| Compound | Symmetry | Theory | Remark | Result |
|---|---|---|---|---|
| HfMn | No. 221 | PBE | - | volume of the unit cell (Z = 1) 31.94 Å³ |
| Cs2Pb2Ti2O7 | No. 164 | r²SCAN | - | cell volume V (Z = 1) 277.3 Å³ |
| Cd2InBiO6 | No. 146 | vdW-DF-cx | - | volume of the conventional unit cell (hexagonal axes) 413.0 Å³; number of atoms in the cell 30; volume per atom 13.77 Å³ |
| rhombohedral Sb2Te3 | No. 166 | vdW-DF3-opt2 | - | unit cell volume (hexagonal axes, 15 atoms) 488.0 Å³ |
| Pb4C3Ge | No. 38 | SCAN | - | conventional cell volume (16 atoms) 355.0 Å³ |
| PtPbBiO6 | P312 | MACE-MPA-0 (machine-learned potential) | - | unit-cell volume 134.3 Å³; number of formula units Z 1; volume per atom 14.92 Å³ |
| HgIn2As2Br2 | No. 5 | MACE-MPA-0 (machine-learned potential) | doubtful: it relaxed to a cell whose proportions differ from the given one's by over 8% | unit cell volume (14 atoms) 482.1 Å³ |
| Ag2HfTiO5 | No. 2 | r²SCAN | - | conventional cell volume 482.8 Å³; number of formula units Z 4; volume per atom 13.41 Å³ |